{"formula": "Sb2Se3", "sg": "P63mc", "xc": "r²SCAN+rVV10", "ΔEf [eV/atom]": -0.14, "measured": "Sb2Se3 (Pnma): formation enthalpy -30.5 kcal/mol (298 K, high-temperature calorimetry)"}
{"formula": "Co2ZrAl", "sg": "Fm-3m", "xc": "DFT-r2SCAN", "magnetization M [μ_B/atom]": 0.00, "measured": "saturation moment per atom 0.15 μB (L2_1)"}
{"formula": "α-Sr2VO4", "case": "u: 7.3, double counting: following, kelvin: 600", "xc": "PBEsol+DMFT at 600 K with U = 7.3 eV", "magnetic-ion contribution to the states at the poorer edge of the DMFT gap (0 if there is no gap or a wide band sets it) [%]": 0.0}
{"formula": "Cu2CrSnSe4", "sg": "Pm", "xc": "DFT-r2SCAN", "highest magnetic moment on any atom [μ_B]": 3.20, "magnetization [T]": 0.21, "magnitude of the spin polarization at the Fermi level [%]": 21, "min(E_non-FM) − EFM [meV per magnetic atom]": 41}
{"formula": "CrB-type NiB", "xc": "DFT-PBEsol", "theoretical VBM–CBM gap [eV]": 0.00, "measured": "band gap 0 eV (metallic, no gap)"}
{"formula": "double perovskite Sr2InSbO6", "xc": "DFT-r2SCAN", "ρ [g cm⁻³]": 6.30, "formation energy ΔEcp relative to the most competing phases [meV/atom]": -57, "cohesive energy Ec [eV/atom]": 4.98, "measured": "Sr2InSbO6 (cubic, Fm-3m): density 6.34 g/cm³"}
{"formula": "C15 YIr2", "sg": "Fd-3m", "xc": "DFT-PBEsol", "λ⟨ω²⟩ [meV²]": 57, "ωln [meV]": 11.7}
{"formula": "Sc2AlGe2", "sg": "C2/m", "xc": "DFT-r2SCAN", "ρ [g cm⁻³]": 4.73, "formation energy ΔEcp relative to the most competing phases [meV/atom]": 58, "cohesive energy Ec [eV/atom]": 4.56, "total density of states (TDOS) at EF [per eV per atom]": 0.33}
{"formula": "WNb", "sg": "Pm-3m", "xc": "DFT-PBEsol", "density of states within about 0.2 eV of the Fermi energy [states/eV per atom]": 0.578, "directionally averaged bare plasma frequency [eV]": 8.360, "(ρλ)_avg over directions [10⁻¹⁶ Ω m²]": 6.648}
{"formula": "TbNiIn2", "sg": "Cmcm", "xc": "DFT-PBE", "cell volume per atom [Å^3/atom]": 21.1}
{"formula": "Na3BiMg2O6", "sg": "C2/m", "xc": "DFT-r2SCAN", "LTC in the direction of easiest heat flow at 300 K from the phonon Boltzmann equation at the r2SCAN level [W m⁻¹ K⁻¹]": 7.05, "thermal-conductivity-weighted median phonon mean free path at 300 K from r2SCAN BTE calculations [nm]": 28.9, "average lattice thermal conductivity κL at 300 K without isotope scattering (Boltzmann transport equation, r2SCAN) [W m⁻¹ K⁻¹]": 6.07, "fractional four-phonon contribution to the inverse lifetime of heat-carrying phonons at 300 K from Boltzmann transport theory at the r2SCAN level [%]": 6}
{"formula": "Pa2SnH4", "sg": "I4/mcm", "xc": "DFT-r2SCAN", "magnetization M [μ_B/atom]": 0.37}